First-principles data

formula & symmetry & system & method & share of the lattice thermal conductivity that is tunnelling between modes at 300 K by the Boltzmann equation in a learned potential [%] & share of the heat-carrying phonons' scattering that is by four-phonon collisions at 300 K by the Boltzmann equation in a learned potential [%] & free path beyond which half of the heat is carried at 300 K by the Boltzmann equation in a learned potential [nm] & lattice thermal conductivity along a at 300 K by the Boltzmann equation in a learned potential [W/(m K)] & lattice thermal conductivity along b at 300 K by the Boltzmann equation in a learned potential [W/(m K)] & lattice thermal conductivity along c at 300 K by the Boltzmann equation in a learned potential [W/(m K)] & expt. \\
\hline
AgLaTe2 & P21/c & temperature: 300 & Boltzmann equation in PET-MAD, on a structure that the potential relaxed and DFT didn't & 16.02 & 8.4 & 24.7 & 0.86 & 1.14 & 1.12 & - \\
Pd$_2$PtSeTe$_2$ & No. 135 & temperature: 300 & Boltzmann equation in PET-MAD, on a structure that the potential relaxed and DFT didn't & 3.89 & 9.8 & 106.8 & 5.04 & 5.04 & 4.68 & - \\
zinc germanium nitride & No. 122 & temperature: 300 & Boltzmann equation in PET-MAD, on a structure that the potential relaxed and DFT didn't & 0.56 & 3.1 & 308.0 & 62.84 & 62.84 & 67.41 & - \\
Al2SiO5 & Pnnm & temperature: 300 & Boltzmann equation in PET-MAD, on a structure that the potential relaxed and DFT didn't & 7.67 & 4.4 & 47.9 & 7.42 & 13.07 & 11.14 & thermal conductivity = 11 W/(m K) (andalusite, 273 K), thermal conductivity = 7.58 W/(m K) (andalusite, 293 K) \\
yttrium oxyfluoride & No. 225 & temperature: 300 & Boltzmann equation in PET-MAD, on a structure that the potential relaxed and DFT didn't & 15.71 & 4.5 & 20.3 & 5.31 & 5.31 & 5.31 & - \\
B$_2$Ca$_3$O$_6$ & No. 58 & temperature: 300 & Boltzmann equation in PET-MAD, on a structure that the potential relaxed and DFT didn't & 5.23 & 6.3 & 25.5 & 7.16 & 7.95 & 5.77 & - \\
FeMg$_2$O$_6$W & No. 146 & temperature: 300 & Boltzmann equation in PET-OMat, on a structure that the potential relaxed and DFT didn't & 7.40 & 5.2 & 32.5 & 4.46 & 4.46 & 4.68 & - \\